DFT (r2SCAN) predicts that CrMnAl (#107) has an energy above hull of 63 meV/atom, a cohesive energy of 3.59 eV/atom, a states at Fermi level of 0.60 per eV per atom, an unenhanced Sommerfeld coefficient of 4.23 mJ/(mol K²) and a density of 5.28 g/cm³.
DFT (r2SCAN) gives Na5ReO6 (#12) a vibrational entropy (50 K) of 16 J/(mol K), a vibrational entropy (100 K) of 59 J/(mol K), a vibrational entropy (200 K) of 160 J/(mol K), a vibrational entropy (298 K) of 246 J/(mol K), a vibrational entropy (600 K) of 431 J/(mol K) and a vibrational entropy (1000 K) of 577 J/(mol K).
r2SCAN+U predicts that FeTi4(PO4)6 (#2) has a vibrational entropy (50 K) of 32 J/(mol K), a vibrational entropy (100 K) of 126 J/(mol K), a vibrational entropy (200 K) of 343 J/(mol K), a vibrational entropy (298 K) of 542 J/(mol K), a vibrational entropy (600 K) of 1004 J/(mol K) and a vibrational entropy (1000 K) of 1410 J/(mol K).
PBEsol+DMFT predicts that V2AlC MAX phase (P63/mmc) has an electronic heat capacity coefficient γ of 7.200 mJ/(mol K²). Measurements on it find a Sommerfeld coefficient of 9.08 mJ/(mol K²) (MAX phase, low-temperature heat capacity).
PBEsol+DMFT predicts that Ta3WCo2 (#42) has an electronic heat capacity coefficient γ of 12.618 mJ/(mol K²).
r2SCAN+rVV10 gives amorphous Si73C14H13 at 2.281 g/cm³ (remark: a learned potential made the glass) a vibrational entropy at 300 K of 1.92 k_B per atom and a zero-point energy of 88.9 meV/atom.
DFT (r2SCAN) predicts that Y6ZnS4 (Cmcm) has an energy above hull of 0.0 meV/atom, a cohesive energy of 5.21 eV/atom, a states at Fermi level of 0.56 per eV per atom, an unenhanced Sommerfeld coefficient of 14.5 mJ/(mol K²) and a density of 4.77 g/cm³.
DFT (r2SCAN) gives Mg6RhAg2 (#164) an energy above hull of 65 meV/atom, a cohesive energy of 2.57 eV/atom, a states at Fermi level of 0.36 per eV per atom, an unenhanced Sommerfeld coefficient of 7.74 mJ/(mol K²) and a density of 4.68 g/cm³.
a learned potential, harmonic, at constant volume, without any electrons' part, on a structure that the potential relaxed and DFT didn't predicts that Dy2VO5 (Pnma) has a harmonic heat capacity at 298 K by a learned potential of 154.4 J/(mol K).
DFT (r2SCAN) gives Co3Ir (#25) an energy above hull of 31 meV/atom, a cohesive energy of 5.29 eV/atom, a states at Fermi level of 0.87 per eV per atom, an unenhanced Sommerfeld coefficient of 8.24 mJ/(mol K²), a density of 12.98 g/cm³ and a formation energy with spin-orbit coupling of 0.025 eV/atom.
DFT (r2SCAN) predicts that PtAgAu2 (Cm) has an energy above hull of 24 meV/atom, a cohesive energy of 3.88 eV/atom, a states at Fermi level of 0.34 per eV per atom, an unenhanced Sommerfeld coefficient of 3.24 mJ/(mol K²), a density of 17.24 g/cm³ and a formation energy with spin-orbit coupling of -0.025 eV/atom.
r2SCAN+rVV10 gives AuInTe2 (P-4m2) an energy above hull of 46 meV/atom, a cohesive energy of 3.10 eV/atom, a states at Fermi level of 0.008 per eV per atom, an unenhanced Sommerfeld coefficient of 0.076 mJ/(mol K²), a density of 7.18 g/cm³ and a formation energy with spin-orbit coupling of -0.226 eV/atom.
DFT (r2SCAN) gives La2CuS4 (P21/c) an isochoric heat capacity (50 K) of 53.9 J/(mol K), an isochoric heat capacity (100 K) of 106.4 J/(mol K), an isochoric heat capacity (200 K) of 149.1 J/(mol K), an isochoric heat capacity (298 K) of 161.7 J/(mol K), an isochoric heat capacity (600 K) of 171.5 J/(mol K) and an isochoric heat capacity (1000 K) of 173.6 J/(mol K).
r2SCAN, harmonic predicts that Ti3Ni11H2 (Cmmm) has a ratio of the lowest phonon gap's upper edge to its lower (1 if there is no gap) by r2SCAN of 2.08, a zero-point energy by r2SCAN of 50.9 meV per atom, a vibrational entropy at 298 K by r2SCAN of 382 J/(mol K) and a harmonic heat capacity per volume at 298 K by r2SCAN of 3.48 MJ/(m³·K).
r2SCAN+U predicts that MnTa2O6 (P42/mnm) has a vibrational entropy (50 K) of 13.5 J/(mol K), a vibrational entropy (100 K) of 46.8 J/(mol K), a vibrational entropy (200 K) of 118.8 J/(mol K), a vibrational entropy (298 K) of 180.9 J/(mol K), a vibrational entropy (600 K) of 315.9 J/(mol K) and a vibrational entropy (1000 K) of 424.8 J/(mol K).
PBEsol+DMFT predicts that HfNbO4 (#119) has an electronic heat capacity coefficient γ of 36.996 mJ/(mol K²).
DFT (r2SCAN) predicts that Ca2MnSi2 (#12) has an energy above hull of 50 meV/atom, a cohesive energy of 3.85 eV/atom, a states at Fermi level of 0.29 per eV per atom, an unenhanced Sommerfeld coefficient of 3.40 mJ/(mol K²) and a density of 2.94 g/cm³.
DFT (r2SCAN) gives SrMg2ZnIn4 (#166) an energy above hull of 127 meV/atom, a cohesive energy of 2.24 eV/atom, a states at Fermi level of 0.31 per eV per atom, an unenhanced Sommerfeld coefficient of 5.84 mJ/(mol K²) and a density of 5.37 g/cm³.
PET-OMAD-S (machine-learned potential) gives CuBS2 (I-42d) a lowest optical phonon at the zone centre (negative if imaginary) of 102.3 cm⁻¹, a mean linear thermal expansion coefficient at 300 K of 6.981 10⁻⁶/K, a mean Grüneisen parameter at 300 K of 1.084, a heat capacity at constant pressure at 300 K of 78.44 J/(mol K) and an entropy at 298.15 K of 81.72 J/(mol K).
PBEsol+DMFT predicts that WPd3 (#69) has an electronic heat capacity coefficient γ of 7.260 mJ/(mol K²).
DFT (r2SCAN) gives CuAl with Ni on 2 of 10 Cu sites a volume change on forming from the elements of -0.989 %, a heat of formation of -0.328 eV/atom and an energy above competing phases of 0.0101 eV/atom.
DFT (PBEsol) predicts that B1 YS has a mean linear thermal expansion coefficient at 300 K of 11.14 10⁻⁶/K, a mean Grüneisen parameter at 300 K of 1.851, a heat capacity at constant pressure at 300 K of 46.96 J/(mol K) and an entropy at 298.15 K of 59.18 J/(mol K).
DFT (r2SCAN) gives TiTaMoCo (F-43m) an energy above hull of 94 meV/atom, a cohesive energy of 5.96 eV/atom, a states at Fermi level of 0.36 per eV per atom, an unenhanced Sommerfeld coefficient of 3.44 mJ/(mol K²), a density of 10.68 g/cm³ and a formation energy with spin-orbit coupling of -0.212 eV/atom.
PBEsol, quasi-harmonic to first order, at constant pressure, with the electrons' part, if any predicts that NaGaTe2 (#140) has a heat capacity at constant pressure at 300 K by PBEsol of 100.8 J/(mol K).
DFT (r2SCAN) predicts that LaBS3 (Pna21) has an isochoric heat capacity (50 K) of 28.0 J/(mol K), an isochoric heat capacity (100 K) of 60.0 J/(mol K), an isochoric heat capacity (200 K) of 89.0 J/(mol K), an isochoric heat capacity (298 K) of 102.5 J/(mol K), an isochoric heat capacity (600 K) of 117.0 J/(mol K) and an isochoric heat capacity (1000 K) of 121.5 J/(mol K).
DFT (r2SCAN) gives CaBiRh2O6 (R3) an energy above hull of 57 meV/atom, a cohesive energy of 4.71 eV/atom, a states at Fermi level of 0.42 per eV per atom, an unenhanced Sommerfeld coefficient of 10.0 mJ/(mol K²), a density of 7.69 g/cm³ and a formation energy with spin-orbit coupling of -1.434 eV/atom.
DFT (r2SCAN) gives ZrTi4Ga2 (#65) an energy above hull of 84 meV/atom, a cohesive energy of 4.64 eV/atom, a states at Fermi level of 0.64 per eV per atom, an unenhanced Sommerfeld coefficient of 10.57 mJ/(mol K²) and a density of 5.66 g/cm³.
r2SCAN, harmonic gives Ti6RhGa5 (#71) a vibrational entropy at 298 K by r2SCAN of 361 J/(mol K), a highest phonon at Γ without the LO shift by r2SCAN of 284 cm⁻¹, a most imaginary phonon (negative, or 0 if there is none) by r2SCAN of 0 cm⁻¹, a lowest optical phonon at Γ (negative if imaginary) by r2SCAN of 104 cm⁻¹, a mean phonon frequency by r2SCAN of 186 cm⁻¹ and a zero-point energy by r2SCAN of 34.6 meV per atom.
PET-OMat, harmonic, on a structure that the potential relaxed and DFT didn't gives Ti4CoIr (#216) a ratio of the lowest phonon gap's upper edge to its lower (1 if there is no gap) by a learned potential of 1, a zero-point energy by a learned potential of 32.8 meV per atom and a vibrational entropy at 298 K by a learned potential of 190.2 J/(mol K).
DFT (r2SCAN) predicts that PdIn with Cu substituted for 4 of the 10 Pd atoms (remark: it fails the test of stability) has a volume change on forming from the elements of -13.8 %, a heat of formation of -0.315 eV/atom and an energy above competing phases of 0.11 eV/atom.
DFT (r2SCAN) gives Y3Au4Ge4 (#71) an energy above hull of 32 meV/atom, a cohesive energy of 4.51 eV/atom, a states at Fermi level of 0.20 per eV per atom, an unenhanced Sommerfeld coefficient of 5.3 mJ/(mol K²), a density of 10.12 g/cm³ and a formation energy with spin-orbit coupling of -0.747 eV/atom.
DFT (r2SCAN) gives LaZn (#62) an energy above hull of 31 meV/atom, a cohesive energy of 3.00 eV/atom, a states at Fermi level of 0.59 per eV per atom, an unenhanced Sommerfeld coefficient of 2.80 mJ/(mol K²) and a density of 6.44 g/cm³.